Simulation summary

potassium beryllium selenide K₂Be₃Se₄ (P2/c, no. 13) by r2SCAN shifted to the HSE06 gap => optical absorption edge at 1 μm⁻¹ (direct transitions only) 4.66 eV, calculated absorption onset energy minus bandgap 0.68 eV, optical absorption edge at 10 μm⁻¹ (direct transitions only) 5.04 eV, direct contribution to the absorption coefficient at 589 nm 0.00 per μm, η_max of an ideal 0.5 μm thick solar cell (direct transitions only) 0.0 %
LiLaTiO4 (P4/nmm) by r2SCAN shifted to the HSE06 gap => optical absorption edge at 1 μm⁻¹ (direct transitions only) 4.20 eV, calculated absorption onset energy minus bandgap 0.17 eV, optical absorption edge at 10 μm⁻¹ (direct transitions only) 5.11 eV, direct contribution to the absorption coefficient at 589 nm 0.00 per μm, η_max of an ideal 0.5 μm thick solar cell (direct transitions only) 0.0 %
heidornite (Na₂Ca₃B₅O₁₈S₂H₂Cl) by r2SCAN shifted to the HSE06 gap => optical absorption edge at 1 μm⁻¹ (direct transitions only) 7.97 eV, calculated absorption onset energy minus bandgap 0.46 eV, optical absorption edge at 10 μm⁻¹ (direct transitions only) 8.78 eV, direct contribution to the absorption coefficient at 589 nm 0.00 per μm, η_max of an ideal 0.5 μm thick solar cell (direct transitions only) 0.0 %
GaAlV2O6 (R3) by r2SCAN+U shifted to the HSE06 gap => optical absorption edge at 1 μm⁻¹ (direct transitions only) 2.94 eV, calculated absorption onset energy minus bandgap 0.06 eV, optical absorption edge at 10 μm⁻¹ (direct transitions only) 3.27 eV, direct contribution to the absorption coefficient at 589 nm 0.00 per μm, η_max of an ideal 0.5 μm thick solar cell (direct transitions only) 5.0 %
C21H30AgF6Sb (R3) by r2SCAN+rVV10 shifted to the HSE06 gap => optical absorption edge at 1 μm⁻¹ (direct transitions only) 4.78 eV, calculated absorption onset energy minus bandgap 0.15 eV, optical absorption edge at 10 μm⁻¹ (direct transitions only) 5.71 eV, direct contribution to the absorption coefficient at 589 nm 0.00 per μm, η_max of an ideal 0.5 μm thick solar cell (direct transitions only) 0.0 %
Bi2MgF12 (P-1) by r2SCAN+rVV10 shifted to the HSE06 gap => optical absorption edge at 1 μm⁻¹ (direct transitions only) 4.63 eV, calculated absorption onset energy minus bandgap 0.04 eV, optical absorption edge at 10 μm⁻¹ (direct transitions only) 5.01 eV, direct contribution to the absorption coefficient at 589 nm 0.00 per μm, η_max of an ideal 0.5 μm thick solar cell (direct transitions only) 0.0 %
C6H18Si2Te (C2/c) by r2SCAN+rVV10 shifted to the HSE06 gap => optical absorption edge at 1 μm⁻¹ (direct transitions only) 5.13 eV, calculated absorption onset energy minus bandgap 0.21 eV, optical absorption edge at 10 μm⁻¹ (direct transitions only) 6.08 eV, direct contribution to the absorption coefficient at 589 nm 0.00 per μm, η_max of an ideal 0.5 μm thick solar cell (direct transitions only) 0.0 %
Rb2Th(AsO4)2 (P21/c) by r2SCAN shifted to the HSE06 gap => optical absorption edge at 1 μm⁻¹ (direct transitions only) 6.38 eV, calculated absorption onset energy minus bandgap 0.22 eV, optical absorption edge at 10 μm⁻¹ (direct transitions only) 6.94 eV, direct contribution to the absorption coefficient at 589 nm 0.00 per μm, η_max of an ideal 0.5 μm thick solar cell (direct transitions only) 0.0 %
AuSnF6 (P-1) by r2SCAN+rVV10 shifted to the HSE06 gap => optical absorption edge at 1 μm⁻¹ (direct transitions only) 3.17 eV, calculated absorption onset energy minus bandgap 0.05 eV, optical absorption edge at 10 μm⁻¹ (direct transitions only) 3.18 eV, direct contribution to the absorption coefficient at 589 nm 0.00 per μm, η_max of an ideal 0.5 μm thick solar cell (direct transitions only) 1.6 %
Ca4Al6O12(SO4) (I-4) by r2SCAN shifted to the HSE06 gap => optical absorption edge at 1 μm⁻¹ (direct transitions only) 6.98 eV, calculated absorption onset energy minus bandgap 0.75 eV, optical absorption edge at 10 μm⁻¹ (direct transitions only) 7.69 eV, direct contribution to the absorption coefficient at 589 nm 0.00 per μm, η_max of an ideal 0.5 μm thick solar cell (direct transitions only) 0.0 %
VZnFrP₆O₁₈ (P1, no. 1) by r2SCAN+U shifted to the HSE06 gap => optical absorption edge at 1 μm⁻¹ (direct transitions only) 3.56 eV, calculated absorption onset energy minus bandgap 0.09 eV, optical absorption edge at 10 μm⁻¹ (direct transitions only) 7.92 eV, direct contribution to the absorption coefficient at 589 nm 0.00 per μm, η_max of an ideal 0.5 μm thick solar cell (direct transitions only) 0.2 %
PuK₂Si₂O₆ (R3̄m, no. 166) by r2SCAN shifted to the HSE06 gap => optical absorption edge at 1 μm⁻¹ (direct transitions only) 2.81 eV, calculated absorption onset energy minus bandgap 0.06 eV, optical absorption edge at 10 μm⁻¹ (direct transitions only) 3.33 eV, direct contribution to the absorption coefficient at 589 nm 0.00 per μm, η_max of an ideal 0.5 μm thick solar cell (direct transitions only) 6.7 %
silver ditungstate (P1̄, no. 2) by r2SCAN shifted to the HSE06 gap => optical absorption edge at 1 μm⁻¹ (direct transitions only) 3.14 eV, calculated absorption onset energy minus bandgap 0.27 eV, optical absorption edge at 10 μm⁻¹ (direct transitions only) 3.65 eV, direct contribution to the absorption coefficient at 589 nm 0.00 per μm, η_max of an ideal 0.5 μm thick solar cell (direct transitions only) 3.1 %
Nd₂NCl₂F (Ibam, no. 72) by r2SCAN shifted to the HSE06 gap (remark: 4f levels left out) => optical absorption edge at 1 μm⁻¹ (direct transitions only) 4.71 eV, calculated absorption onset energy minus bandgap 1.06 eV, optical absorption edge at 10 μm⁻¹ (direct transitions only) 4.86 eV, direct contribution to the absorption coefficient at 589 nm 0.00 per μm, η_max of an ideal 0.5 μm thick solar cell (direct transitions only) 0.0 %
holmium zirconium oxide Ho₄Zr₃O₁₂ (P1̄, no. 2) by r2SCAN shifted to the HSE06 gap (remark: 4f levels left out) => optical absorption edge at 1 μm⁻¹ (direct transitions only) 5.99 eV, calculated absorption onset energy minus bandgap 0.16 eV, optical absorption edge at 10 μm⁻¹ (direct transitions only) 6.33 eV, direct contribution to the absorption coefficient at 589 nm 0.00 per μm, η_max of an ideal 0.5 μm thick solar cell (direct transitions only) 0.0 %
KLiBe2F6 (C2/c) by r2SCAN shifted to the HSE06 gap => optical absorption edge at 1 μm⁻¹ (direct transitions only) 10.17 eV, calculated absorption onset energy minus bandgap 0.09 eV, optical absorption edge at 10 μm⁻¹ (direct transitions only) 11.09 eV, direct contribution to the absorption coefficient at 589 nm 0.00 per μm, η_max of an ideal 0.5 μm thick solar cell (direct transitions only) 0.0 %
chromium(III) fluoride (P4/mbm, no. 127) by r2SCAN+U shifted to the HSE06 gap => optical absorption edge at 1 μm⁻¹ (direct transitions only) 5.42 eV, calculated absorption onset energy minus bandgap 0.35 eV, optical absorption edge at 10 μm⁻¹ (direct transitions only) 6.83 eV, direct contribution to the absorption coefficient at 589 nm 0.00 per μm, η_max of an ideal 0.5 μm thick solar cell (direct transitions only) 0.0 %
C₄H₁₀N₁₂O₈ (C2/c, no. 15) by r2SCAN+rVV10 shifted to the HSE06 gap => optical absorption edge at 1 μm⁻¹ (direct transitions only) 4.56 eV, calculated absorption onset energy minus bandgap 0.27 eV, optical absorption edge at 10 μm⁻¹ (direct transitions only) 4.57 eV, direct contribution to the absorption coefficient at 589 nm 0.00 per μm, η_max of an ideal 0.5 μm thick solar cell (direct transitions only) 0.0 %
NaSb₂F₇·H₂O (P2₁/c, no. 14) by r2SCAN shifted to the HSE06 gap => optical absorption edge at 1 μm⁻¹ (direct transitions only) 6.04 eV, calculated absorption onset energy minus bandgap 0.15 eV, optical absorption edge at 10 μm⁻¹ (direct transitions only) 6.24 eV, direct contribution to the absorption coefficient at 589 nm 0.00 per μm, η_max of an ideal 0.5 μm thick solar cell (direct transitions only) 0.0 %
potassium silver magnesium bromide K₂Ag₂MgBr₆ (C2/m, no. 12) by r2SCAN+rVV10 shifted to the HSE06 gap => optical absorption edge at 1 μm⁻¹ (direct transitions only) 3.59 eV, calculated absorption onset energy minus bandgap 0.25 eV, optical absorption edge at 10 μm⁻¹ (direct transitions only) 4.52 eV, direct contribution to the absorption coefficient at 589 nm 0.00 per μm, η_max of an ideal 0.5 μm thick solar cell (direct transitions only) 0.8 %
SrLi₂GeS₄ (I4̄2m, no. 121) by r2SCAN shifted to the HSE06 gap => optical absorption edge at 1 μm⁻¹ (direct transitions only) 4.31 eV, calculated absorption onset energy minus bandgap 1.06 eV, optical absorption edge at 10 μm⁻¹ (direct transitions only) 4.74 eV, direct contribution to the absorption coefficient at 589 nm 0.00 per μm, η_max of an ideal 0.5 μm thick solar cell (direct transitions only) 0.1 %
MoCoTeO₆ (P2₁2₁2, no. 18) by r2SCAN+U+rVV10 shifted to the HSE06 gap => optical absorption edge at 1 μm⁻¹ (direct transitions only) 3.73 eV, calculated absorption onset energy minus bandgap 0.25 eV, optical absorption edge at 10 μm⁻¹ (direct transitions only) 4.00 eV, direct contribution to the absorption coefficient at 589 nm 0.00 per μm, η_max of an ideal 0.5 μm thick solar cell (direct transitions only) 0.4 %
sodium orthotitanate (P1̄, no. 2) by r2SCAN shifted to the HSE06 gap => optical absorption edge at 1 μm⁻¹ (direct transitions only) 5.58 eV, calculated absorption onset energy minus bandgap 0.63 eV, optical absorption edge at 10 μm⁻¹ (direct transitions only) 6.31 eV, direct contribution to the absorption coefficient at 589 nm 0.00 per μm, η_max of an ideal 0.5 μm thick solar cell (direct transitions only) 0.0 %
K2AgIn3F12 (R-3m) by r2SCAN shifted to the HSE06 gap => optical absorption edge at 1 μm⁻¹ (direct transitions only) 5.54 eV, calculated absorption onset energy minus bandgap 1.12 eV, optical absorption edge at 10 μm⁻¹ (direct transitions only) 7.32 eV, direct contribution to the absorption coefficient at 589 nm 0.00 per μm, η_max of an ideal 0.5 μm thick solar cell (direct transitions only) 0.0 %